PBEsol+DMFT predicts that V3Al in P4/mmm ((100) biaxial strain, ε = -2.4%) has an electronic specific heat coefficient of 9.096 mJ/(mol K²).
r2SCAN predicts that La2Co3Si5 in Ibam has an energy above the hull (EAH) of 40 meV atom⁻¹, an energy of cohesion of 5.16 eV/atom, a N(E_F) of 0.52 per eV per atom, a Sommerfeld parameter γ from the bare DOS at E_F of 12.2 mJ/(mol K²) and a volumetric mass density of 6.12 g/cm³.
r2SCAN predicts that ZrPd6In5 in Immm has an energy above the hull (EAH) of 35 meV atom⁻¹, an energy of cohesion of 4.14 eV/atom, a N(E_F) of 0.34 per eV per atom, a Sommerfeld parameter γ from the bare DOS at E_F of 9.6 mJ/(mol K²) and a volumetric mass density of 10.23 g/cm³.
r²SCAN, harmonic, at constant volume predicts that DyTm3O6 in Ia-3 has a harmonic vibrational heat capacity at 298 K calculated with r2SCAN of 201 J/(mol K).
PBEsol+DMFT predicts that the (0001) CrCo3 surface in P6_3/mmc (d_slab = 5.9 Å) has an electronic specific heat coefficient of 26.860 mJ/(mol K²).
PBEsol+DMFT gives TiRuSb2O8 in Amm2 an electronic specific heat coefficient of 11.29 mJ/(mol K²).
r2SCAN gives double perovskite La2ZnPtO6 a vib. entropy (50 K) of 19 J/(mol K), a vib. entropy (100 K) of 65 J/(mol K), a vib. entropy (200 K) of 157 J/(mol K), a vib. entropy (298 K) of 232 J/(mol K), a vib. entropy (600 K) of 388 J/(mol K) and a vib. entropy (1000 K) of 511 J/(mol K).
r²SCAN+U predicts that SrCoO3 in Pna2_1 has a vib. entropy (50 K) of 8.0 J/(mol K), a vib. entropy (100 K) of 27.0 J/(mol K), a vib. entropy (200 K) of 66.5 J/(mol K), a vib. entropy (298 K) of 101.0 J/(mol K), a vib. entropy (600 K) of 176.0 J/(mol K) and a vib. entropy (1000 K) of 236.5 J/(mol K).